Computed values

## Y2Pd4P3 in I-4m2
DFT (r2SCAN) results
Y-site Vzz: 1.61 ×10²¹ V/m²
asymmetry parameter of the electric field gradient at Y: 0.48

## K₂BaGeSe₄ in I-42m
r2SCAN+rVV10 results
K-site Vzz: -3.03 ×10²¹ V/m²
asymmetry parameter of the electric field gradient at K: 0.34
magnitude of CQ(K): 4.42 MHz
highest ν_NQR(K): 2.25 MHz
Ba-site Vzz: -15.1 ×10²¹ V/m²
asymmetry parameter of the electric field gradient at Ba: 0.00

## K2TiW3O12 in R-3m
DFT (r2SCAN) results
K-site Vzz: 0.056 ×10²¹ V/m²
asymmetry parameter of the electric field gradient at K: 0.00
magnitude of CQ(K): 0.082 MHz
highest ν_NQR(K): 0.041 MHz
Ti-site Vzz: -0.65 ×10²¹ V/m²
asymmetry parameter of the electric field gradient at Ti: 0.00

## Nb₉Ni₄Ge in I4/mcm
DFT (r2SCAN) results
Ge-site Vzz: 11.7 ×10²¹ V/m²
asymmetry parameter of the electric field gradient at Ge: 0.00
magnitude of CQ(Ge): 55.4 MHz
highest ν_NQR(Ge): 9.24 MHz

## KBiSnI₆ in P312
r2SCAN+rVV10 results
K-site Vzz: -0.102 ×10²¹ V/m²
asymmetry parameter of the electric field gradient at K: 0.00
magnitude of CQ(K): 0.149 MHz
highest ν_NQR(K): 0.074 MHz
Bi-site Vzz: 0.43 ×10²¹ V/m²
asymmetry parameter of the electric field gradient at Bi: 0.00

## MgZr3Pd12 in P4/mmm
DFT (r2SCAN) results
Mg-site Vzz: 0.19 ×10²¹ V/m²
asymmetry parameter of the electric field gradient at Mg: 0.00
magnitude of CQ(Mg): 0.930 MHz
highest ν_NQR(Mg): 0.279 MHz

## Ba₂Ni₂Ga in C2/c
DFT (r2SCAN) results
Ba-site Vzz: -8.92 ×10²¹ V/m²
asymmetry parameter of the electric field gradient at Ba: 0.83
magnitude of CQ(Ba): 50.9 MHz
highest ν_NQR(Ba): 28.3 MHz
Ni-site Vzz: 1.91 ×10²¹ V/m²
asymmetry parameter of the electric field gradient at Ni: 0.45

## CeNi2 in Fd-3m
DFT (r2SCAN) results
Ce-site Vzz: 0.00 ×10²¹ V/m²
Ni-site Vzz: -3.17 ×10²¹ V/m²
asymmetry parameter of the electric field gradient at Ni: 0.00
magnitude of CQ(Ni): 12.4 MHz
highest ν_NQR(Ni): 6.20 MHz

## FePt2Cu in P4/mmm
DFT (r2SCAN) results
Fe-site Vzz: 1.12 ×10²¹ V/m²
asymmetry parameter of the electric field gradient at Fe: 0.00
Cu-site Vzz: -0.50 ×10²¹ V/m²
asymmetry parameter of the electric field gradient at Cu: 0.00
magnitude of CQ(Cu): 2.66 MHz
highest ν_NQR(Cu): 1.33 MHz

## SrCa₂Si₃O₉ in P-1
DFT (r2SCAN) results
Sr-site Vzz: 10.5 ×10²¹ V/m²
asymmetry parameter of the electric field gradient at Sr: 0.75
magnitude of CQ(Sr): 77.3 MHz
highest ν_NQR(Sr): 12.3 MHz

## Pd8SnAs2 in C2/m
DFT (r2SCAN) results
Sn-site Vzz: -10.8 ×10²¹ V/m²
asymmetry parameter of the electric field gradient at Sn: 0.50
As-site Vzz: -4.55 ×10²¹ V/m²
asymmetry parameter of the electric field gradient at As: 0.08
magnitude of CQ(As): 34.2 MHz
highest ν_NQR(As): 17.1 MHz

## C₁₄H₁₉IN₂ in P-1
r2SCAN+rVV10 results
I-site Vzz: 3.41 ×10²¹ V/m²
asymmetry parameter of the electric field gradient at I: 0.60
magnitude of CQ(I): 56.7 MHz
highest ν_NQR(I): 16.0 MHz

## CaLa2S4 in Pnma
r2SCAN+rVV10 results
Ca-site Vzz: 1.16 ×10²¹ V/m²
asymmetry parameter of the electric field gradient at Ca: 0.64
magnitude of CQ(Ca): 1.14 MHz
highest ν_NQR(Ca): 0.235 MHz

## C29H20CoN2O3P in C2
r2SCAN+rVV10 results
N-site Vzz: -7.57 ×10²¹ V/m²
asymmetry parameter of the electric field gradient at N: 0.02
magnitude of CQ(N): 3.74 MHz
highest ν_NQR(N): 2.82 MHz
Co-site Vzz: 11.0 ×10²¹ V/m²
asymmetry parameter of the electric field gradient at Co: 0.07

## Sr₃Pd₄Sn₂ in C2/m
DFT (r2SCAN) results
Sn-site Vzz: 9.50 ×10²¹ V/m²
asymmetry parameter of the electric field gradient at Sn: 0.14

## PdAg₄Au₅ in P-1
DFT (r2SCAN) results
Pd-site Vzz: 2.07 ×10²¹ V/m²
asymmetry parameter of the electric field gradient at Pd: 0.29
magnitude of CQ(Pd): 33.0 MHz
highest ν_NQR(Pd): 9.75 MHz

## ScRh₂Ge in Cmcm
DFT (r2SCAN) results
Sc-site Vzz: -2.15 ×10²¹ V/m²
asymmetry parameter of the electric field gradient at Sc: 0.46
magnitude of CQ(Sc): 11.4 MHz
highest ν_NQR(Sc): 2.39 MHz
Rh-site Vzz: 5.11 ×10²¹ V/m²
asymmetry parameter of the electric field gradient at Rh: 0.22

## Ta₄GaC₂As in P-6m2
DFT (r2SCAN) results
Ga-site Vzz: -13.0 ×10²¹ V/m²
asymmetry parameter of the electric field gradient at Ga: 0.00
magnitude of CQ(Ga): 53.5 MHz
highest ν_NQR(Ga): 26.8 MHz
C-site Vzz: 0.11 ×10²¹ V/m²
asymmetry parameter of the electric field gradient at C: 0.00

## Ba₂RhCuN in P4/mmm
r2SCAN+rVV10 results
Ba-site Vzz: -23.9 ×10²¹ V/m²
asymmetry parameter of the electric field gradient at Ba: 0.02
magnitude of CQ(Ba): 137 MHz
highest ν_NQR(Ba): 68.3 MHz
Rh-site Vzz: -17.2 ×10²¹ V/m²
asymmetry parameter of the electric field gradient at Rh: 0.00

## Hf4MnPd15 in P4/mmm
DFT (r2SCAN) results
Mn-site Vzz: 0.49 ×10²¹ V/m²
asymmetry parameter of the electric field gradient at Mn: 0.00
magnitude of CQ(Mn): 3.95 MHz
highest ν_NQR(Mn): 1.18 MHz

## RhPt₃ in I4/mmm
DFT (r2SCAN) results
Rh-site Vzz: 0.21 ×10²¹ V/m²
asymmetry parameter of the electric field gradient at Rh: 0.00

## La2Sc2Sb2P in I4/mmm
r2SCAN+rVV10 results
P-site Vzz: 2.45 ×10²¹ V/m²
asymmetry parameter of the electric field gradient at P: 0.00

## YPd2P2 in I4/mmm
DFT (r2SCAN) results
Y-site Vzz: -1.93 ×10²¹ V/m²
asymmetry parameter of the electric field gradient at Y: 0.00
P-site Vzz: 5.19 ×10²¹ V/m²
asymmetry parameter of the electric field gradient at P: 0.00

## ZnInPS in R3m
DFT (r2SCAN) results
Zn-site Vzz: -3.75 ×10²¹ V/m²
asymmetry parameter of the electric field gradient at Zn: 0.00
magnitude of CQ(Zn): 11.1 MHz
highest ν_NQR(Zn): 3.32 MHz
In-site Vzz: 11.7 ×10²¹ V/m²
asymmetry parameter of the electric field gradient at In: 0.00

## LaAgSnSe3 in Cmcm
r2SCAN+rVV10 results
Ag-site Vzz: 3.56 ×10²¹ V/m²
asymmetry parameter of the electric field gradient at Ag: 0.49
La-site Vzz: 2.94 ×10²¹ V/m²
asymmetry parameter of the electric field gradient at La: 0.45
magnitude of CQ(La): 14.6 MHz
highest ν_NQR(La): 3.07 MHz

## Sc₂Ni₄Pd₂B in P4/mmm
DFT (r2SCAN) results
Sc-site Vzz: 0.42 ×10²¹ V/m²
asymmetry parameter of the electric field gradient at Sc: 0.00
magnitude of CQ(Sc): 2.25 MHz
highest ν_NQR(Sc): 0.482 MHz
Pd-site Vzz: -9.35 ×10²¹ V/m²
asymmetry parameter of the electric field gradient at Pd: 0.22

## Fe₃Rh₂Ir₆ in P-1
DFT (r2SCAN) results
Rh-site Vzz: 1.33 ×10²¹ V/m²

## Sc₂Zr₂Co₂In₅ in P2/m
DFT (r2SCAN) results
Sc-site Vzz: 2.54 ×10²¹ V/m²
asymmetry parameter of the electric field gradient at Sc: 0.17
magnitude of CQ(Sc): 13.5 MHz
highest ν_NQR(Sc): 2.89 MHz
Zr-site Vzz: -4.80 ×10²¹ V/m²
asymmetry parameter of the electric field gradient at Zr: 0.82

## BaMg₂MnTe₄ in Cmcm
r2SCAN+rVV10 results
Ba-site Vzz: -3.11 ×10²¹ V/m²
asymmetry parameter of the electric field gradient at Ba: 0.29
magnitude of CQ(Ba): 17.8 MHz
highest ν_NQR(Ba): 9.01 MHz
Mg-site Vzz: 0.39 ×10²¹ V/m²
asymmetry parameter of the electric field gradient at Mg: 0.41

## cubic perovskite strontium ferrate(IV) in Pm-3m
r2SCAN+U results
Sr-site Vzz: 0.00 ×10²¹ V/m²
Fe-site Vzz: 0.00 ×10²¹ V/m²
O-site Vzz: 12.8 ×10²¹ V/m²
asymmetry parameter of the electric field gradient at O: 0.00
magnitude of CQ(O): 7.90 MHz
highest ν_NQR(O): 2.37 MHz

## YMn₄Ge₆ in I-42m
DFT (r2SCAN) results
Y-site Vzz: 6.99 ×10²¹ V/m²
asymmetry parameter of the electric field gradient at Y: 0.12
Mn-site Vzz: -5.27 ×10²¹ V/m²
asymmetry parameter of the electric field gradient at Mn: 0.36
magnitude of CQ(Mn): 42.0 MHz
highest ν_NQR(Mn): 12.3 MHz

## KRaY(BO₃)₂ in R3m
DFT (r2SCAN) results
Y-site Vzz: -1.14 ×10²¹ V/m²
asymmetry parameter of the electric field gradient at Y: 0.00